Within DFT-PBEsol, FeSi-type RuSi in P213 is found to have a cell volume of 103.2 Å³ and a number of formula units Z of 4.
Within PET-OMat-S (machine-learned potential), C11b Cr₂Al is found to have a cell volume (6 atoms) of 77.17 Å³.